formula & space group & theory & result \\
\hline
orthorhombic GaIrMg3 & Pmmn, No. 59 & r²SCAN & cell volume 184.9 Å³; number of atoms in the cell 10 \\
vacancy-ordered double perovskite Cs2PbCl6 & Fm-3m & PET-OMat-S (machine-learned potential) & cell volume 1276 Å³; number of formula units Z 4; volume per atom 35.46 Å³ \\
KBiHg2Br8 & P-1 & r2SCAN+rVV10 & cell volume (Z = 1) 406.2 Å³ \\
orthorhombic In2AlMg & F222, No. 22 & r²SCAN & cell volume 350.9 Å³; number of atoms in the cell 16 \\